Computed values

At the PET-OMat-S (machine-learned potential) level, Pt2CoNiSi4 (space group Pm) shows a cell volume V (Z = 1) of 109.7 Å³.
At the r2SCAN meta-GGA level, M-fergusonite PrNbO4 shows a unit cell volume of 327.8 Å³, a number of atoms in the cell of 24 and a volume per atom of 13.66 Å³.
At the DFT-LDA level, cubic CsH (space group Pm-3m) shows a cell volume of 47.92 Å³ and a number of atoms in the cell of 2.
According to r2SCAN+SOC, orthorhombic In4AsP2Te (space group Cmmm) has a unit cell volume (Z = 2) of 375.2 Å³ and a volume per atom of 23.45 Å³.
At the r2SCAN+U level, rhombohedral Na2Sr2Ti9V2TcO28 (space group R-3) shows a unit-cell volume (hexagonal axes) of 1456 Å³ and a number of atoms in the cell of 132.
According to r2SCAN meta-GGA, cubic GaV3Mo16S32 (space group P-43m) has a unit cell volume (52 atoms) of 944.3 Å³.
At the HSE06 hybrid DFT level, tetragonal LaIn2Al (space group P4/mmm) shows a unit cell volume of 101.3 Å³ and a number of atoms in the cell of 4.
According to r2SCAN meta-GGA, HfFe3B2 (space group P6/mmm) has a volume of the conventional unit cell (6 atoms) of 63.18 Å³.
According to r2SCAN+U, monoclinic Mg3NiO4 (space group P2/c) has a unit cell volume (16 atoms) of 147.8 Å³ and a volume per atom of 9.240 Å³.
According to DFT (PBE), tetragonal Sr2HfPbO6 (space group P4/m) has a volume of the conventional unit cell of 145.9 Å³ and a number of atoms in the cell of 10.
At the PET-OMat-S+D3(BJ) (machine-learned potential) level, rhombohedral Al2TeSe (space group R3m) shows a volume of the unit cell (hexagonal axes) of 328.5 Å³, a number of atoms in the cell of 12 and a volume per atom of 27.38 Å³.
According to r2SCAN+rVV10, trigonal CrHfTiO7 (space group P-3) has a volume of the conventional unit cell (20 atoms) of 254.4 Å³.
At the rev-vdW-DF2 level, cubic ScAlRh2 (space group Fm-3m) shows a unit cell volume (Z = 4) of 237.2 Å³ and a volume per atom of 14.82 Å³.
According to PET-OMat-S (machine-learned potential), monoclinic Sb3Ga3P2As4 (space group Cm) has a volume of the unit cell (Z = 2) of 600.8 Å³ and a volume per atom of 25.03 Å³.
At the r2SCAN meta-GGA level, W3Mo5 (space group P2/m) shows a unit cell volume of 126.3 Å³ and a number of atoms in the cell of 8.
At the r2SCAN+rVV10 level, triclinic Ag2Cu4O4(SeO3) (space group P-1) shows a unit cell volume (56 atoms) of 686.6 Å³ and a volume per atom of 12.26 Å³.
At the DFT (PBEsol) level, orthorhombic TiNbCoRu (space group Imma) shows a unit-cell volume of 227.5 Å³ and a number of formula units Z of 4.
According to HSEsol, monoclinic Ba15Sc16Ir4O45 (space group C2/m) has a unit cell volume of 2190 Å³, a number of formula units Z of 2 and a volume per atom of 13.69 Å³.
At the r2SCAN meta-GGA level, Sm2OS2 (space group P21/c) shows a volume of the unit cell (Z = 4) of 412.6 Å³ and a volume per atom of 20.63 Å³.
According to r2SCAN meta-GGA, NaTl (space group Cmcm) has a unit cell volume of 470.6 Å³ and a number of atoms in the cell of 16.
According to HISS, Hf3AlN (space group Cmcm) has a unit cell volume of 331.4 Å³ and a number of atoms in the cell of 20.
At the r2SCAN+D3(BJ)+SOC level, rhombohedral Cs5CuSbAs (space group R3m) shows a volume of the unit cell (hexagonal axes, Z = 3) of 978.1 Å³.
At the r2SCAN meta-GGA level, hexagonal YNi2Au3 (space group P6/mmm) shows a cell volume V (6 atoms) of 104.8 Å³ and a volume per atom of 17.46 Å³.
At the r2SCAN+rVV10 level, monoclinic Ba5Bi2O6I4 (space group C2/m) shows a unit cell volume of 1109 Å³ and a number of atoms in the cell of 34.